Calculated properties

GdMnTiSn2 [I-4m2] by PBEsol+DMFT (remark: not the ground state) -> largest lasting moment of a d shell in the paramagnet 2.649 μB, largest instantaneous moment of a d shell 3.096 μB
Ba6Te3SeS2 [No. 12], selenium vacancy, at the defect's most favorable μ limit by r²SCAN+rVV10 with HSE06 band edges (remark: further charges may be stable) -> formation energy with Fermi level in mid gap -0.74 eV
V2WAl intermetallic [No. 123] by r2SCAN -> field gradient Vzz (Al) -1.23 ×10²¹ V/m², field gradient's asymmetry (Al) 0.00, quadrupole coupling size (Al) 4.36 MHz, highest NQR line (Al) 1.31 MHz
SrTe(100)/hexagonal GaN(10-10) heterojunction by r²SCAN+rVV10 with HSE06 band edges -> valence offset (film less substrate) 1.01 eV, conduction offset (film less substrate) 0.0103 eV
lithium formate monohydrate (CH3LiO3) by r²SCAN+rVV10 and r²SCAN -> largest shear thickness coupling k2 3.7 %, largest clamped film e31f 0.18 C/m², largest harvesting figure 0.91 GPa
KGeICl2 [P21/m] by HSE06 -> computed band gap 2.8 eV
LaAu2InAl intermetallic [No. 129] by r2SCAN -> field gradient Vzz (La) 6.19 ×10²¹ V/m², field gradient's asymmetry (La) 0.00, quadrupole coupling size (La) 30.8 MHz, highest NQR line (La) 6.60 MHz, field gradient Vzz (In) -5.57 ×10²¹ V/m², field gradient's asymmetry (In) 0.00
Ca2Au5Zn4 intermetallic [No. 71] by r2SCAN -> permittivity at 633 nm (ε1) -13, permittivity at 633 nm (ε2) 11
C13H14BrN3O2 [No. 2] by r²SCAN+rVV10 -> hole mass (at 7° from [1−10]) 3.5 m_e, hole mass (at 19° from [110]) 14 m_e, hole mass (at 15° from [111]) 20 m_e
Ni4Au2Sn7 intermetallic [No. 12], (100) face, 13.2 Å thick layer by r2SCAN -> surface energy 0.9 J/m²
NiGeRuO5 [No. 9] by r²SCAN+U -> largest atomic moment 1.62 μB, magnetisation 0.00 T, lead of parallel spins over the best other order -44 meV per magnetic atom
IrP2 [P21/c] by HSE06 + SOC -> undoped Seebeck coefficient with scattering by density of states (600 K) 428 μV/K, undoped Seebeck coefficient with scattering by density of states (900 K) 220 μV/K
monoclinic SiAs, at a pressure of 3 GPa by HSE06+D3(BJ) -> lowest optical phonon at the zone centre (negative if imaginary) 69.43 cm⁻¹
Rb2U3RuO12 [R-3m] by HSE06 -> computed least direct gap 1.91 eV
CuC3N3H4Br [No. 2], mobile holes (h⁺) by r²SCAN + SOC (remark: The holes are so heavy that they may hop rather than move in bands, which the calculation assumes) -> Seebeck coefficient at 300 K (doping 1e+18 per cm³) 768 μV/K, Seebeck coefficient at 300 K (doping 1e+19 per cm³) 570 μV/K, Seebeck coefficient at 300 K (doping 1e+20 per cm³) 372 μV/K, Seebeck coefficient at 300 K (doping 1e+21 per cm³) 170 μV/K
beta-Ga2O3, magnesium replacing gallium next to hafnium replacing gallium by HSE06 (remark: shallow levels aren't counted) -> highest stable charge 1 e, lowest stable charge 0 e
barium lead molybdenum oxide BaPbMo2O8 [No. 82] by vdW-DF-C09 -> hole mass (harmonic mean over directions) 2.815 m_e, energy of mixing from PbMoO4 and BaMoO4 in the I41/a structure 5.399 meV/atom
LaScNi2Sn2 [P-3m1], (10-10) surface, 7.6 Å film by HSE03 -> work function 4.6 eV
PtWSe4 [R-3m], 2 + 2 superlattice by r²SCAN+rVV10 -> density of states within about 0.4 eV of the Fermi level 0.306 states/eV per atom
MgScNO [No. 123] by r2SCAN -> elastic constant C33 363.4 GPa, elastic constant C44 160.0 GPa, Poisson's ratio (Hill average) 0.191, longitudinal speed of sound in a polycrystal 9.963 km/s, transverse speed of sound in a polycrystal 6.159 km/s, elastic Debye temperature 920.5 K
MgTa5Ir6 intermetallic [No. 71] by r2SCAN -> states at Fermi level with spin-orbit coupling 0.30 per eV per atom, cohesive energy with spin-orbit coupling 7.12 eV/atom
barium palladium phosphide Ba2Pd5P4 [No. 69] by r2SCAN -> reflectance (450 nm) 36 %, reflectance (550 nm) 43 %, reflectance (633 nm) 43 %, reflectance (650 nm) 42 %
cobalt zinc germanide Co2Zn2Ge [No. 164] by LDA -> lowest optical phonon at the zone centre (negative if imaginary) 120.9 cm⁻¹
keutschite (AgCu2AsS4), nitrogen replacing sulfur by r²SCAN with HSE06 band edges -> transition level above valence band (0/-1) 0.04 eV, transition level below conduction band (0/-1) 1.16 eV
CaAuAl intermetallic [No. 62] by r2SCAN -> plasma energy 4.0 eV, root mean square Fermi speed 0.64 ×10⁶ m/s, coupling weighted logarithmic mean phonon energy 14 meV, coupling weighted root mean square phonon energy 20 meV, lambda times mean square phonon energy 110 meV², phonon energy below which half of lambda lies 17 meV
lanthanum manganese oxide LaMnO3 [No. 194] by r²SCAN+U -> quadrupole coupling size (Mn) 57.5 MHz, highest NQR line (Mn) 17.2 MHz
Y2AgAu3Al4 intermetallic [No. 115] by PBEsol + SOC -> root mean square Fermi speed 0.61 ×10⁶ m/s, coupling weighted logarithmic mean phonon energy 12 meV, coupling weighted root mean square phonon energy 18 meV, lambda times mean square phonon energy 140 meV², phonon energy below which half of lambda lies 12 meV, highest phonon energy 44 meV
Zn-kapellasite (Cu3Zn(OH)6Cl2) by r²SCAN+rVV10 -> energy above hull 6 meV/atom, cohesive energy 3.71 eV/atom, density 3.72 g/cm³
yttrium platinum silicide Y2Pt2Si [No. 15] by r2SCAN -> states at the Fermi level 0.53 per eV per atom
potassium calcium telluride K8CaTe6 [No. 121] by r²SCAN+rVV10 -> resistivity times mean free path along worst axis 437 ×10⁻¹⁶ Ω m²
PbSe(100)/RbN3(001) heterojunction by r²SCAN+rVV10 with HSE06 band edges -> valence offset (film less substrate) 2.65 eV, conduction offset (film less substrate) -2.60 eV
MnAgZn4 intermetallic [No. 123] by r2SCAN -> colour CIELAB (L*) 83, colour CIELAB (a*) 1, colour CIELAB (b*) -4, colour CIELAB (C*) 4